{"compound": "SbTeI", "space_group": "P3m1", "method": "r2SCAN+rVV10", "density-of-states mass of the electrons [mₑ]": 0.49, "electron mass in the lightest direction [mₑ]": 0.38, "electron mass in the heaviest direction [mₑ]": 0.78, "electrons' distance to the next band at their edge [eV]": 0.40, "density-of-states mass of the holes [mₑ]": 1.50, "hole mass in the lightest direction [mₑ]": 0.55}
{"compound": "NaLaCd2O4", "space_group": "No. 15", "method": "DFT-r2SCAN", "density-of-states mass of the electrons [mₑ]": 0.37, "electron mass in the lightest direction [mₑ]": 0.35, "electron mass in the heaviest direction [mₑ]": 0.43, "electrons' distance to the next band at their edge [eV]": 2.83, "density-of-states mass of the holes [mₑ]": 3.39, "hole mass in the lightest direction [mₑ]": 1.32}
{"compound": "SbCl3", "space_group": "P63/mmc", "method": "r2SCAN+D4", "density-of-states mass of the electrons [mₑ]": 4.92, "electrons' least distance to the next band, among the states near their edge [eV]": 0.00, "electron mass in the lightest direction [mₑ]": 0.45, "electron mass in the heaviest direction [mₑ]": 29.17, "electrons' distance to the next band at their edge [eV]": 0.22, "density-of-states mass of the holes [mₑ]": 3.41}
{"compound": "spinel zinc aluminum selenide", "method": "r2SCAN+rVV10", "density-of-states mass of the electrons [mₑ]": 0.94, "electron mass in the lightest direction [mₑ]": 0.43, "electron mass in the heaviest direction [mₑ]": 0.43, "electrons' distance to the next band at their edge [eV]": 0.00, "density-of-states mass of the holes [mₑ]": 4.33, "hole mass in the lightest direction [mₑ]": 0.55}